Simulation summary

tetragonal CdPdCl4 (space group P-42c) by r2SCAN meta-GGA -> cell volume 319.1 Å³, number of atoms in the cell 12, volume per atom 26.59 Å³
trigonal Ta4Zr2C3 (space group P31m) by GGA-PBEsol -> cell volume 130.1 Å³, number of atoms in the cell 9
trigonal ScAsS (space group P3m1) by r2SCAN meta-GGA -> cell volume (15 atoms) 315.8 Å³
tetragonal KSr4Ti2Ta6Ru16Sn8 (space group I4/mmm) by r2SCAN+rVV10 -> cell volume (74 atoms) 1494 Å³